Simulation summary

When AgCd2GaO4 [I-42m] is calculated with HSE06 + spin-orbit coupling, the hole mass in the heaviest direction is 28 m_e, the hole density of states mass is 7.4 m_e and the effective density of valence states at 300 K is 5.1e+20 per cm³.